DFT results

formula & method & WF [eV] \\
\hline
η′-Cu6Sn5(31-4) slab & r2SCAN & 4.51 \\